{"compound": "C8KO8Y", "space_group": "P4/mcc, #124", "method": "r²SCAN", "rigidity modulus [GPa]": 33, "Young modulus [GPa]": 80}
{"compound": "BiGa2KNaSb7", "space_group": "Pmn21, #31", "method": "r2SCAN+rVV10", "rigidity modulus [GPa]": 17, "Young modulus [GPa]": 41}
{"compound": "Cu2Ga7Ru", "space_group": "P4/mnc, #128", "method": "r²SCAN", "rigidity modulus [GPa]": 59, "Young modulus [GPa]": 151}
{"compound": "Mo2NiB2 (molybdenum nickel boride)", "space_group": "Immm, #71", "method": "r²SCAN", "rigidity modulus [GPa]": 195, "Young modulus [GPa]": 486, "Poisson's coefficient ν": 0.24, "calculated density [g/cc]": 8.85, "hydrostatic bulk modulus [GPa]": 315, "universal anisotropy index (5G_V/G_R + K_V/K_R − 6)": 0.15, "experiment": "density = 8.836 g/cm³"}